## monoclinic HfAg3F7 (#8), point defect O_{F}, 4b site (0.36, 0.19, 0.86)
hybrid DFT (HSE06) results
donor level (+/0) above E_v: 0.73 eV
donor level (+/0) below E_c: 2.76 eV
acceptor level (0/-) above E_v: 1.65 eV
acceptor level (0/-) below E_c: 1.85 eV

## triclinic C3H12NNaO8P2 (#2), point defect F_{O}, 2i Wyckoff site with reduced coordinates (0.36, 0.3, 0.97)
r2SCAN+rVV10 with HSE06 band edges results
transition level (+/-) above E_v: 3.23 eV
transition level (+/-) below E_c: 3.44 eV

## trigonal ordered Mg0.2Zn0.8S (#156), point defect Zn_{S}, on the 1b lattice site, (x, y, z) = (1/3, 2/3, 0.82)
r2SCAN with HSE06 band edges results
double donor level (2+/+) above E_v: 1.69 eV
double donor level (2+/+) below E_c: 1.77 eV
donor level (+/0) above E_v: 2.00 eV
donor level (+/0) below E_c: 1.45 eV
acceptor level (0/-) above E_v: 2.88 eV
acceptor level (0/-) below E_c: 0.57 eV

## monoclinic NbSr2N3 (#15), point defect N_{i}
hybrid DFT (HSE06) results
remark: further charges may be stable
transition level (-/3-) above E_v: 3.25 eV
transition level (-/3-) below E_c: 0.11 eV

## 4H-silicon carbide (#186), Cl_{C}–As_{Si} complex
hybrid DFT (HSE06) results
triple donor level (3+/2+) above E_v: 0.86 eV
triple donor level (3+/2+) below E_c: 2.28 eV
double donor level (2+/+) above E_v: 2.28 eV
double donor level (2+/+) below E_c: 0.86 eV
donor level (+/0) above E_v: 2.54 eV
donor level (+/0) below E_c: 0.60 eV

## kermesite (antimony oxysulfide), point defect V_{O}, 2i Wyckoff site with reduced coordinates (0.07, 0.91, 0.07)
DD-RSH-CAM results
remark: further charges may be stable
transition level (2+/0) above E_v: 1.95 eV
transition level (2+/0) below E_c: 0.22 eV

## apatite-type V3Ba5O12F, point defect Cl_{O}, 12i Wyckoff site with reduced coordinates (0.09, 0.35, 0.58)
r2SCAN with HSE06 band edges results
remark: further charges may be stable
donor level (+/0) above E_v: 3.70 eV
donor level (+/0) below E_c: 1.98 eV

## orthorhombic In2Se3 (indium(III) selenide) (#44), point defect F_{Se}, site at 0 0 0.28, multiplicity 2, Wyckoff letter a
hybrid DFT (HSE06) results
donor level (+/0) above E_v: 1.12 eV
donor level (+/0) below E_c: 0.01 eV

## cubic ordered In0.75Al0.25P (#215), point defect P_{Al}
r2SCAN with HSE06 band edges results
double donor level (2+/+) above E_v: 1.08 eV
double donor level (2+/+) below E_c: 0.92 eV
donor level (+/0) above E_v: 1.23 eV
donor level (+/0) below E_c: 0.77 eV
acceptor level (0/-) above E_v: 1.89 eV
acceptor level (0/-) below E_c: 0.11 eV

## monoclinic BiYO4 (#13), point defect O_{i}
r2SCAN with HSE06 band edges results
transition level (2+/0) above E_v: 1.23 eV
transition level (2+/0) below E_c: 0.93 eV

## tetragonal SiO2 (silica) (#122), point defect P_{Si}
r2SCAN with HSE06 band edges results
remark: further charges may be stable
transition level (+/-) above E_v: 6.29 eV
transition level (+/-) below E_c: 1.42 eV

## rhombohedral BiSiSe3 (#148), point defect N_{Se}
hybrid DFT (HSE06) results
acceptor level (0/-) above E_v: 0.02 eV
acceptor level (0/-) below E_c: 1.28 eV

## rhombohedral GeSb2Se4 (#166), point defect V_{Sb}
hybrid DFT (HSE06) results
acceptor level (0/-) above E_v: 0.00 eV
acceptor level (0/-) below E_c: 0.41 eV
double acceptor level (-/2-) above E_v: 0.00 eV
double acceptor level (-/2-) below E_c: 0.41 eV
triple acceptor level (2-/3-) above E_v: 0.00 eV
triple acceptor level (2-/3-) below E_c: 0.41 eV

## non-crystalline ZnSnO (atomic ratio Zn:Sn:O = 20:20:60), point defect Cl_{O}, mean across sites
hybrid DFT (HSE06) results
remark: this method failed its lab check; a learned potential made the glass; often metastable
transition level (+/-) above E_v: 2.84 eV
transition level (+/-) below E_c: -0.31 eV

## hexagonal YF3 (yttrium fluoride) (#176), point defect Hf_{Y}
r2SCAN with HSE06 band edges results
donor level (+/0) above E_v: 8.42 eV
donor level (+/0) below E_c: 2.01 eV
triple acceptor level (2-/3-) above E_v: 10.30 eV

## Bi4In2S9 (P-3c1), S vacancy, site 6f at 0.28 0 0.25
DD-RSH-CAM results
remark: further charges may be stable
transition level (2+/0) above E_v: 1.11 eV
transition level (2+/0) below E_c: 0.13 eV

## rhombohedral Al2BaSb2O7 (#155), point defect K_{Ba}
r2SCAN with HSE06 band edges results
remark: further charges may be stable
acceptor level (0/-) above E_v: 1.20 eV
acceptor level (0/-) below E_c: 3.25 eV

## tetragonal ordered Ga0.5Al0.5P (#115), point defect Mg_{Ga}
r2SCAN with HSE06 band edges results
acceptor level (0/-) above E_v: 0.06 eV
acceptor level (0/-) below E_c: 2.23 eV

## perovskite CaZrS3 (Pnma), Ca on Zr's site
r2SCAN with HSE06 band edges results
remark: further charges may be stable
acceptor level (0/-) above E_v: 0.23 eV
acceptor level (0/-) below E_c: 1.80 eV
double acceptor level (-/2-) above E_v: 0.30 eV
double acceptor level (-/2-) below E_c: 1.73 eV

## m-hafnium oxide, Li_{i}–Ba_{Hf} complex
hybrid DFT (HSE06) results
remark: at or just beyond a band edge in HSE06
transition level (-/3-) above E_v: 5.70 eV
transition level (-/3-) below E_c: -0.01 eV

## trigonal Cs2SnN6H12 (#147), point defect V_{N}
hybrid DFT (HSE06) results
donor level (+/0) above E_v: 3.29 eV
donor level (+/0) below E_c: 0.95 eV
acceptor level (0/-) above E_v: 3.39 eV
acceptor level (0/-) below E_c: 0.85 eV

## triclinic W2CuBiO8 (#2), point defect Cu_{Bi}
r2SCAN with HSE06 band edges results
remark: further charges may be stable
double acceptor level (-/2-) above E_v: 0.91 eV
double acceptor level (-/2-) below E_c: 1.45 eV

## gamma-germanium nitride (#227), point defect Ge_{N}
hybrid DFT (HSE06) results
transition level (3+/+) above E_v: 1.95 eV
transition level (3+/+) below E_c: 1.49 eV
donor level (+/0) above E_v: 2.08 eV
donor level (+/0) below E_c: 1.36 eV
acceptor level (0/-) above E_v: 2.42 eV
acceptor level (0/-) below E_c: 1.02 eV

## rutile GeO2 (P42/mnm), Al on Ge's site
DD-RSH-CAM results
remark: further charges may be stable
acceptor level (0/-) above E_v: 1.49 eV
acceptor level (0/-) below E_c: 3.64 eV